Simulation summary

When Pb2CdUO8 (space group No. 47) is calculated with r2SCAN meta-GGA, the Fröhlich coupling α of the electrons is 1.61, the binding of the electrons' large polaron is 86.3 meV, the mass of the electrons' large polaron is 0.934 mₑ, the Fröhlich coupling α of the holes is 2.46, the binding of the holes' large polaron is 138.2 meV and the mass of the holes' large polaron is 3.317 mₑ.